Computed values

r2SCAN+rVV10 gives TbRbSe2 (No. 166) an average Bader volume of Rb of 28.1 Å3, an average Bader volume of Tb of 17.1 Å3 and an average Bader volume of Se of 37.9 Å3.

r2SCAN+rVV10 gives Sn2SrP2 (No. 166) an average Bader volume of Sr of 19.1 Å3, an average Bader volume of Sn of 24.6 Å3 and an average Bader volume of P of 30.2 Å3.

r2SCAN+rVV10 predicts that AuTeSe4 (No. 12) has a selenium 4p occupation number per atom of 4.2 and a band center ε_4p − EF of occupied Se states of -3.99 eV.

DFT-r2SCAN predicts that AuPtMgBa2 (No. 129) has a bare Drude plasma energy of 3.09 eV, a lowest of the three principal unscreened plasma energies of 1.55 eV, a lowest plasmon frequency of 8.68 eV, a LSPR quality factor −ε′/ε″ (λ = 633 nm) of 0.00, a solar-weighted absorptance of an optically thick sample of 49 % and a visible transmittance T_vis at a film thickness of 10 nm of 38 %.

DFT-r2SCAN predicts that Ru6Zr5Y (No. 65) has a ρ × λ (worst axis) of 18.3 ×10⁻¹⁶ Ω m².

DFT-r2SCAN gives NbO2 (No. 88) (at a temperature of 600 K) a phonon frequency below which 50% of the heat is carried of 80 1/cm and a phonon frequency below which 90% of the heat is carried of 221 1/cm.

DFT-r2SCAN predicts that GaMn6Ge (No. 187) has a maximum atomic magnetic moment μ_max of 3.69 μB, a μ_0M_s of 0.61 T, a magnitude of the spin polarisation P at the Fermi energy of 32 % and an energy advantage of parallel spin alignment over the best alternative arrangement of -86 meV per magnetic atom.

DFT-r2SCAN gives CuCaSi3 (No. 107) a color coordinate L* of 80, an a* of -2, a yellowness (b*) of -2 and a CIE 1976 a,b chroma of 3.

DFT-r2SCAN predicts that NaCa2Si3O9H (No. 2) has a hydrogen 1s occupation number per atom of 0.4, an occupied H 1s band centre relative to the VBM of -6.50 eV, a silicon 3p occupation number per atom of 0.9, an occupied Si 3p band centre relative to the VBM of -4.06 eV, an oxygen 2p occupation number per atom of 5.2 and an occupied O 2p band centre relative to the VBM of -2.28 eV.

DFT-r2SCAN gives Pt3Ni3Zr2 (No. 47) a ρ × λ (worst axis) of 74.7 ×10⁻¹⁶ Ω m².

DFT-r2SCAN gives BaB2S4 (No. 9) (remark: signs depend on the cell's orientation) an electro-optic coefficient r33 of -1.52 pm/V, an electro-optic coefficient r31 of -1.05 pm/V, an electro-optic coefficient r23 of 0.62 pm/V and an electro-optic coefficient r42 of 0.19 pm/V.

Meep, on r2SCAN with the gap of HSE06 predicts that Ba2BiAlTe3Se2 (Pnma) has a wire-grid PER at 248 nm of 49.5 dB and a wire-grid transmittance T at λ = 248 nm of 41 %.

DFT-r2SCAN predicts that Al3IrSc3Ge2 (No. 189) has an imaginary dielectric function ε2 (interband only) at 0.5 eV of 9.0, an imaginary dielectric function ε2 (interband only) at 0.75 eV of 5.5, an imaginary dielectric function ε2 (interband only) at 1 eV of 7.8, an imaginary dielectric function ε2 (interband only) at 1.25 eV of 24, an imaginary dielectric function ε2 (interband only) at 1.5 eV of 19 and an imaginary dielectric function ε2 (interband only) at 2 eV of 20.

DFT-r2SCAN predicts that tetragonal LaOCl (P4/nmm) (at 600 K) has a lattice thermal conductivity along the a axis within a single 100 nm grain of 2.9 W/m-K, a phonon thermal conductivity in the b direction inside one 100 nm grain of 2.9 W/m-K and a c-axis κph within one 100 nm crystallite of 0.91 W/m-K.

DFT-r2SCAN predicts that Ga4Ir2ZrSc (No. 38) has an imaginary dielectric function ε2 (interband only) at 3 eV of 14 and an imaginary dielectric function ε2 (interband only) at 5 eV of 10.

DFT-r2SCAN predicts that Cu2AuSiSe4 (I-42m) has a ρ × λ (worst axis) of 32.1 ×10⁻¹⁶ Ω m².

r2SCAN with HSE06 band edges predicts that interstitial P in chalcopyrite ZnSiP2 (I-42d) (in the growth that favours it most) has a midgap formation energy of 3.51 eV.

r2SCAN+U gives CsCrAs2O8 (No. 12) a conduction-band density-of-states effective mass of 3.7 m₀, an effective density of states in the conduction band at 300 K of 1.8e+20 cm⁻³, a spacing of the two lowest conduction bands in the spin channel of the CBM of 0.13 eV, a spin splitting between the conduction band edges of 1.46 eV, a hole mass of 3.9 m₀ and a hole DOS mass mdh of 4.8 m₀.

DFT-r2SCAN predicts that CuSr2O2Cl2 (No. 139) has an average spin moment ms per Cu site including the moments it induces of 0.63 μB.

r2SCAN with spin–orbit coupling predicts that valence-band holes in Fe3Mg4Ca4H22 (No. 215) (remark: The holes are so heavy that they may hop rather than move in bands, which the calculation assumes) has a S at carrier concentration 1e+18 cm⁻³ and T = 900 K of 962 μV K⁻¹, a S at carrier concentration 1e+19 cm⁻³ and T = 900 K of 764 μV K⁻¹, a S at carrier concentration 1e+20 cm⁻³ and T = 900 K of 566 μV K⁻¹ and a S at carrier concentration 1e+21 cm⁻³ and T = 900 K of 369 μV K⁻¹.

r2SCAN+rVV10 gives TlGe2Se4 (No. 8) a convex hull distance ΔE_hull of 3 meV atom⁻¹, an atomization energy per atom of 3.40 eV per atom, a theoretical density of 5.56 g/cc and a formation energy per atom including spin-orbit coupling of -0.333 eV per atom.

DFT-PBEsol gives ThOF2 (No. 59) a calculated E_gap of 4.53 eV.

r2SCAN with spin–orbit coupling gives n-type conduction in MgBi2Se4 (No. 166) (remark: The undoped crystal's own electrons and holes change the coefficient by 10 μV/K or more up to 10¹⁸ per cm³ at 600 K and up to 10¹⁹ at 900 K, and the second set's often at heavier doping and lower temperature too. Those values hang on the gap, and on giving electrons and holes the same relaxation time. r2SCAN usually makes a gap too narrow. HSE06 gives these bands a gap of 0.51 eV) a (PF/τ)_max (300 K, abs(S) ≥ 100 μV/K) of 1.9 ×10¹⁰ W/(m K² s), a (PF/τ)_max (600 K, abs(S) ≥ 100 μV/K) of 4.8 ×10¹⁰ W/(m K² s) and a (PF/τ)_max (900 K, abs(S) ≥ 100 μV/K) of 8.0 ×10¹⁰ W/(m K² s).

DFT-r2SCAN gives TaLi4O4 (No. 87) a 11 component of the elastic stiffness tensor in Voigt notation of 129 GPa, a 12 component of the elastic stiffness tensor in Voigt notation of 69.0 GPa, a 13 component of the elastic stiffness tensor in Voigt notation of 53.0 GPa, a 33 component of the elastic stiffness tensor in Voigt notation of 136 GPa, a 44 component of the elastic stiffness tensor in Voigt notation of 35.5 GPa and a 66 component of the elastic stiffness tensor in Voigt notation of 90.5 GPa.